formula, space group, method, absorption of a small sphere in water (400 to 700 nm) [μm²/μm³], absorption of a small sphere in water (700 to 1350 nm) [μm²/μm³]
cubic Li2CdPb, F-43m, r2SCAN, 7.3, 5.1
tetragonal Ti2V2Pd, I4/mmm, r2SCAN, 13, 3.5
Ca3Cu4Zn2, C2/m, r2SCAN, 28, 4.9
orthorhombic Sc6NiZn5, Cmmm, r2SCAN, 18, 9.2